DFT results

We ran PBE on monoclinic Li$_2$Ce$_2$Cu$_8$Al$_7$ in C2/m and found that its total magnetic moment is 0.00 μB per formula unit.

We ran r2SCAN on tetragonal Tc$_3$Ni$_9$Ga$_3$Al in P4/mmm and found that its net magnetic moment is 0.00 μB/formula unit.

We ran PBE on rhombohedral Fe$_{12}$As$_5$ in R32 and found that its total spin moment is 23.35 μB/formula unit.

We ran LDA on tetragonal Mn$_4$FePtNi$_4$ in P4/m (remark: another spin order may be lower) and found that its magnetic moment per formula unit is 19.29 μB.

When monoclinic YCu$_2$O$_4$ in C2/c is calculated with r2SCAN+U, the magnetic moment is 0.00 μB/formula unit.

When Hf2IrRhMn2Ga2 in P-4m2 is calculated with r2SCAN (remark: another spin order may be lower), the M$_{tot}$ per f.u. is 8.62 μ_B.

When Co10InRh3Ni2 in Pm is calculated with HSE06 (remark: another spin order may be lower), the magnetic moment per formula unit is 23.25 μB.

When hexagonal La$_2$CoSi$_3$ in P6/mmm is calculated with r2SCAN, the magnetic moment is 0.00 μB/formula unit.

We ran r2SCAN on orthorhombic BaZrTe$_3$ in Pnma and found that its net moment per formula unit is 0.00 μB.

We ran PBE on LuAlO3 in C2/c and found that its total magnetic moment is 0.00 μB/formula unit.

When orthorhombic Ta$_4$MnZn$_3$Al$_4$ in Amm2 is calculated with PBE (remark: another spin order may be lower), the magnetic moment per formula unit is 2.47 μB.

We ran r2SCAN on tetragonal VCuAu$_2$ in I-4m2 (remark: not the ground state) and found that its total magnetic moment per formula unit is 2.52 μB.